Calculated properties

When Mn₃SnH [#221] is calculated with DFT-r2SCAN, the cell volume (Z = 1) is 64.85 Å³ and the volume per atom is 12.97 Å³. When Co₂MnS₆ [#14] is calculated with DFT-PBE, the cell volume is 247.0 Å³ and the number of atoms in the cell is 18. We ran r2SCANh on IrAs3 [Im-3] and found that its cell volume (32 atoms) is 610.6 Å³ and its volume per atom is 19.08 Å³. When ZrTiTa₂Ge₂ [#107] is calculated with DFT-PBEsol, the cell volume is 210.0 Å³ and the number of formula units Z is 2. We ran r2SCAN+rVV10 on ZnGaAlTeSe3 [P1] and found that its cell volume is 177.9 Å³ and its number of formula units Z is 1. When B1 magnesium sulphide is calculated with HSE06+D3, the cell volume is 133.8 Å³, the number of formula units Z is 4 and the volume per atom is 16.72 Å³. We ran vdW-DF3-opt1 on Hf₂Sn [#139] and found that its cell volume is 127.2 Å³, its number of atoms in the cell is 6 and its volume per atom is 21.21 Å³. When Ba3N4 [C2] is calculated with r2SCAN+rVV10, the cell volume (14 atoms) is 344.7 Å³ and the volume per atom is 24.62 Å³. We ran PET-MAD (a learned potential that was trained on r2SCAN), at its own relaxed structure and not DFT's on K2SiO3 [P21/c] and found that its cell volume is 1204 Å³, its number of formula units Z is 12 and its volume per atom is 16.72 Å³. We ran DFT-r2SCAN on ZnGa₄Al₁₅ [#123] and found that its cell volume (20 atoms) is 320.4 Å³ and its volume per atom is 16.02 Å³. We ran DFT-HSE06 on Ga₄NP₂Bi [#160] and found that its cell volume (hexagonal axes, Z = 3) is 491.7 Å³. We ran r2SCAN+rVV10 on Ge₃S₅ [#12] and found that its cell volume (96 atoms) is 2305 Å³ and its volume per atom is 24.01 Å³.